Calculated properties

Task: estimate the DFT (r2SCAN) result for K5Au4Cl (space group R-3m).
Answer: magnetic moment 0.0 μB/atom

Task: estimate the VASP (PBEsol with hybrid band edges) result for CuI:Se (N_Se = 10^17 cm⁻³, T_growth = 200 °C, anion share = 0.77).
Answer: log10 of the holes per cm³ 18.66, acceptor level 0.375 eV and supersaturation 0.0748 eV